Simulation summary

At the r²SCAN level, P substituting for O (site 6 of 8) in Al2TaNbO8 (Cm) (6.25% P) shows an a of 12.16 Å, a unit-cell parameter b of 3.759 Å, a c of 6.674 Å, an avg. dopant–NN distance (2 neighbors) of 2.331 Å and a ΔV_atom/V_atom of 3.354 %.
At the r²SCAN level, In3Pd13 (Amm2, orthorhombic) shows a formation energy from the elements of -0.35 eV/atom.
According to TM, CdCu2GeSe2Te2 (Fmm2, orthorhombic) has a DOS near E_F (about ±0.2 eV) of 0.041 states/eV per atom.
At the r²SCAN level, Ga2ZnTeS3 (P1, triclinic) (remark: signs depend on the cell's orientation) shows a piezoelectric coefficient d31 of 0.1 pC/N, a piezoelectric coefficient d32 of -0.1 pC/N, a piezoelectric coefficient d33 of 0.0 pC/N, a piezoelectric coefficient d34 of 1.2 pC/N, a piezoelectric coefficient d35 of 2.1 pC/N and a piezoelectric coefficient d36 of -2.5 pC/N.